Calculated properties

LaMg2AuGa (I4mm) by r2SCAN → principal EFG component V_zz at the La site 11.8 ×10²¹ V/m², lanthanum electric field gradient (EFG) asymmetry parameter 0.00, magnitude of the La quadrupole coupling constant 58.7 MHz, highest NQR transition frequency for La 12.6 MHz, principal EFG component V_zz at the Mg site 0.46 ×10²¹ V/m², magnesium electric field gradient (EFG) asymmetry parameter 0.64
Sn3Ca5 (P63/mcm) by r2SCAN → principal EFG component V_zz at the Sn site 20.0 ×10²¹ V/m², tin electric field gradient (EFG) asymmetry parameter 0.64
LaCsTe3O8 (P-1) by r2SCAN → principal EFG component V_zz at the Cs site -7.88 ×10²¹ V/m², cesium electric field gradient (EFG) asymmetry parameter 0.07, magnitude of the Cs quadrupole coupling constant 0.653 MHz, highest NQR transition frequency for Cs 0.140 MHz
GaGeBr5 (Cc) by r2SCAN+rVV10 → principal EFG component V_zz at the Ga site -3.89 ×10²¹ V/m², gallium electric field gradient (EFG) asymmetry parameter 0.80, magnitude of the Ga quadrupole coupling constant 16.1 MHz, highest NQR transition frequency for Ga 8.87 MHz, principal EFG component V_zz at the Ge site -18.9 ×10²¹ V/m², germanium electric field gradient (EFG) asymmetry parameter 0.04
Li2B24C (P-4n2) by r2SCAN → principal EFG component V_zz at the C site 1.80 ×10²¹ V/m², carbon electric field gradient (EFG) asymmetry parameter 0.00
CrMnYO5 (P21/c) by r2SCAN+U → principal EFG component V_zz at the Y site 4.68 ×10²¹ V/m², yttrium electric field gradient (EFG) asymmetry parameter 0.34, principal EFG component V_zz at the Mn site 1.79 ×10²¹ V/m², manganese electric field gradient (EFG) asymmetry parameter 0.97, magnitude of the Mn quadrupole coupling constant 14.3 MHz, highest NQR transition frequency for Mn 3.79 MHz
NbYBa2O6 (I4/m) by r2SCAN → principal EFG component V_zz at the Ba site -3.41 ×10²¹ V/m², barium electric field gradient (EFG) asymmetry parameter 0.00, magnitude of the Ba quadrupole coupling constant 19.4 MHz, highest NQR transition frequency for Ba 9.72 MHz, principal EFG component V_zz at the Y site 0.027 ×10²¹ V/m², yttrium electric field gradient (EFG) asymmetry parameter 0.00
TlCsGeBr4 (I4mm) by r2SCAN+rVV10 → principal EFG component V_zz at the Cs site -0.71 ×10²¹ V/m², cesium electric field gradient (EFG) asymmetry parameter 0.00, magnitude of the Cs quadrupole coupling constant 0.059 MHz, highest NQR transition frequency for Cs 0.013 MHz, principal EFG component V_zz at the Tl site -14.5 ×10²¹ V/m², thallium electric field gradient (EFG) asymmetry parameter 0.00
Ta2BaF11 (Ibam) by r2SCAN → principal EFG component V_zz at the Ba site -5.05 ×10²¹ V/m², barium electric field gradient (EFG) asymmetry parameter 0.93, magnitude of the Ba quadrupole coupling constant 28.8 MHz, highest NQR transition frequency for Ba 16.4 MHz, principal EFG component V_zz at the Ta site 26.8 ×10²¹ V/m², tantalum electric field gradient (EFG) asymmetry parameter 0.78
C10H15ClCuN2O2S (P-1) by r2SCAN+rVV10 → principal EFG component V_zz at the Cu site -8.25 ×10²¹ V/m², copper electric field gradient (EFG) asymmetry parameter 0.02, magnitude of the Cu quadrupole coupling constant 43.9 MHz, highest NQR transition frequency for Cu 21.9 MHz, principal EFG component V_zz at the S site -19.3 ×10²¹ V/m², sulfur electric field gradient (EFG) asymmetry parameter 0.80
CoFeP2 (Pmc21) by r2SCAN → principal EFG component V_zz at the Fe site -4.64 ×10²¹ V/m², iron electric field gradient (EFG) asymmetry parameter 0.99, principal EFG component V_zz at the Co site 1.37 ×10²¹ V/m², cobalt electric field gradient (EFG) asymmetry parameter 0.46, magnitude of the Co quadrupole coupling constant 14.0 MHz, highest NQR transition frequency for Co 2.93 MHz
C6H16Cl4N2O4Pd (P-1) by r2SCAN+rVV10 → principal EFG component V_zz at the N site 2.03 ×10²¹ V/m², nitrogen electric field gradient (EFG) asymmetry parameter 0.25, magnitude of the N quadrupole coupling constant 1.00 MHz, highest NQR transition frequency for N 0.814 MHz